Simulation summary

## Ag2CuPO4 in P1, No. 1
DFT-r2SCAN results
remark: signs depend on the cell's orientation
electronic contribution to the electro-optic coefficient r22: -12.8 pm/V
electronic contribution to the electro-optic coefficient r61: -4.83 pm/V
electronic contribution to the electro-optic coefficient r11: 5.26 pm/V
electronic contribution to the electro-optic coefficient r43: -5.81 pm/V
electronic contribution to the electro-optic coefficient r62: 2.29 pm/V
electronic contribution to the electro-optic coefficient r51: 3.08 pm/V

## NbPtGa in F-43m
DFT-r2SCAN results
remark: signs depend on the cell's orientation
electronic contribution to the electro-optic coefficient r41: -2.41 pm/V

## SrCu2GeS4 in P3221, No. 154
DFT-r2SCAN results
remark: signs depend on the cell's orientation
electronic contribution to the electro-optic coefficient r11: 0.25 pm/V
electronic contribution to the electro-optic coefficient r41: 0.00 pm/V

## Na2SiO3 in Cmc21, No. 36
DFT-r2SCAN results
remark: signs depend on the cell's orientation
electronic contribution to the electro-optic coefficient r23: -0.03 pm/V
electronic contribution to the electro-optic coefficient r42: -0.03 pm/V
electronic contribution to the electro-optic coefficient r51: -0.05 pm/V
electronic contribution to the electro-optic coefficient r13: -0.05 pm/V